Computed values

crystal; symmetry; theory; mean Rb Bader volume [Å3]; mean Cr Bader volume [Å3]; mean Cl Bader volume [Å3]
RbCr2Cl6; P-31m; r2SCAN+U+rVV10; 28.5; 10.1; 30.2